DFT results

Formula	Space group	Case	Functional	Remark	Result	experiment
Tm2O2(CN2)	P-3m1	-	r2SCAN	-	elastic stiffness C11 210 GPa; elastic stiffness C12 104 GPa; elastic stiffness C13 96.8 GPa; elastic stiffness C33 276 GPa; elastic stiffness C44 9.5 GPa; elastic stiffness C14 -3.7 GPa	-
Hf2MoZn2	Cmmm	-	r2SCAN	-	imaginary part of the interband dielectric function at 3 eV 17; imaginary part of the interband dielectric function at 5 eV 10	-
CaNi3Ge2	P63/mmc	-	r2SCAN	-	unscreened Drude plasma energy 5.11 eV; lowest bare plasma energy over all polarisations 1.84 eV; lowest plasmon frequency 15.20 eV; plasmonic quality factor −ε1/ε2 at 633 nm 0.28; solar absorptivity of the opaque material 41 %; visible transmittance T_vis at a film thickness of 10 nm 40 %	-
In5Al2As4Bi3	R3m	-	PBEsol	-	cell volume per atom 30.5 Å³/atom	-
ScRu2Ge2	I4/mmm	neutral vacant Ru site, 25-atom simulation cell	HSE06	-	density of states within about 0.4 eV of the Fermi energy 0.409 states/eV per atom	-
KNaSmTaO5	P4/nmm	-	r2SCAN	-	u_rms of Ta along c at 298 K 0.066 Å; rms vibrational amplitude of tantalum in a direction perpendicular to c at 298 K 0.068 Å; u_rms of O along c at 298 K 0.111 Å; rms vibrational amplitude of oxygen in a direction perpendicular to c at 298 K 0.091 Å	-
Ti5MnIr6	P2/m	-	r2SCAN	-	mean Bader atomic volume of titanium 8.8 Å³; mean Bader atomic volume of manganese 10.4 Å³; mean Bader atomic volume of iridium 20.4 Å³	-
plattnerite (lead(IV) oxide)	-	-	r2SCAN	-	E_form -0.96 eV/atom	formation enthalpy = -276.6 kJ/mol (β, tetragonal, 298 K)
SrCa2Ni9	R-3m	-	r2SCAN	-	net spin moment 0.26 μB per atom	-
NdNiGe3	Cmmm	(001) surface, ending in NiGe2 over NdGe	r2SCAN	-	workfunction 5.05 eV	-
Ni8In2P	P4/mmm	Se dopant on a P site, sublattice concentration 1/4	HSE06	-	ΔE_sub 1.45 eV	-
Y6In3O	Cmc21	-	r2SCAN	-	cell volume per atom 27.3 Å³/atom	-
NiRh3Co4	P4mm	-2.25% axial strain in the [110] direction	MACE-MPA-0 (machine-learned potential)	-	cell volume per atom 12.3 Å³/atom	-
YIr2B2	Fddd	-	r2SCAN	-	unscreened Drude plasma energy 4.19 eV; lowest bare plasma energy over all polarisations 3.45 eV; lowest plasmon frequency 17.38 eV; solar absorptivity of the opaque material 52 %; visible transmittance T_vis at a film thickness of 10 nm 37 %; spectral width of the hyperbolic regime 0.00 eV	-
P2S7	P21/c	-	r2SCAN+rVV10 and r2SCAN	-	Fröhlich polaron constant α of conduction electrons 0.808; stabilisation energy of the electron polaron 33 meV; mean energy of the longitudinal polar phonons 41 meV	-
Ti2Ni2RhIrGa2	P-4m2	-	r2SCAN	-	3d-projected electron count per Ti site in the occupied bands 2.8; barycentre of the filled part of the Ti 3d band referenced to the valence band edge Ev -2.78 eV; 3d-projected electron count per Ni site in the occupied bands 8.8; barycentre of the filled part of the Ni 3d band referenced to the valence band edge Ev -2.60 eV; 4d-projected electron count per Rh site in the occupied bands 8.3; barycentre of the filled part of the Rh 4d band referenced to the valence band edge Ev -3.37 eV	-
C15H19NO3	P21	-	r2SCAN+rVV10	-	electron effective mass me* along the a direction 8.6 m_e; b-axis electron effective mass 23 m_e	-
Fe8Co4GaGe3	P-43m	-	HISS	doubtful	cell volume per atom 12.9 Å³/atom	-
Ba2NF	I41/amd	-	r2SCAN	-	hull distance 42 meV per atom; cohesive energy per atom 4.36 eV/atom; density ρ 5.52 g/cm^3	-
BaMn2Bi2	P-3m1	(10-11) face	r2SCAN	-	surface ionization energy 3.80 eV	-
V2O3	Iba2	-	r2SCAN+U	-	effective mass of holes in the a direction 25 m_e; hole effective mass along the b axis 29 m_e; c-axis hole mass mh,c 30 m_e	-
Pd5Pt5Al2	C2/m	-	r2SCAN	-	B0 213 GPa	-
Au(SeO3)Cl	P-1	F dopant on a Cl site, 2i site at (0.27, 0.2, 0.43), in equilibrium with the host's decomposition products	r2SCAN+rVV10 with HSE06 band edges	-	formation energy with the Fermi level at midgap 0.36 eV	-
Sr3Se2S	P-3m1	-	r2SCAN+rVV10	without LO-TO splitting	highest optical phonon frequency at Γ 239 cm⁻¹	-
Ge3Si13	P1	-	HSE06 + spin-orbit coupling	-	electrical conductivity per relaxation time σ/τ of the undoped material in its most conductive direction at 600 K 0.00038 ×10¹⁸ per Ω m s; electrical conductivity per relaxation time σ/τ of the undoped material in its most conductive direction at 900 K 0.022 ×10¹⁸ per Ω m s; second-largest principal value of intrinsic σ/τ at 600 K 0.00035 ×10¹⁸ per Ω m s; second-largest principal value of intrinsic σ/τ at 900 K 0.021 ×10¹⁸ per Ω m s; undoped σ/τ along the least conducting axis at 600 K 0.00035 ×10¹⁸ per Ω m s; undoped σ/τ along the least conducting axis at 900 K 0.020 ×10¹⁸ per Ω m s	-
Ba4Au2N	P21/m	-	r2SCAN	-	E_form -0.64 eV/atom	-
W3Ni2Ir2	Cmmm	-	r2SCAN	-	imaginary part of the interband dielectric function at 0.5 eV 76; imaginary part of the interband dielectric function at 0.75 eV 55; imaginary part of the interband dielectric function at 1 eV 46; imaginary part of the interband dielectric function at 1.25 eV 41; imaginary part of the interband dielectric function at 1.5 eV 46; imaginary part of the interband dielectric function at 2 eV 33	-
NaBC	P63/mmc	-	r2SCAN	-	median of the energy distribution of optical transitions 3.575 eV	-
MnCo3Si4	R3	-	r2SCAN + spin-orbit coupling	-	local orbital moment on Mn for spin quantisation along the c axis -0.008 μB; manganese orbital moment m_orb for S ∥ a -0.002 μB	-
CsMgFe2I8	P1	57Fe Mössbauer parameters	r2SCAN+rVV10	-	mean isomer shift δ (vs. α-Fe) 0.51 mm/s	-
NaSr3SnSe3	I-43m	-	r2SCAN	-	cell volume per atom 30.9 Å³/atom	-
Ag2HgNpO6	P-1	-	r2SCAN	-	asymmetry parameter of the electric field gradient at Ag 0.29	-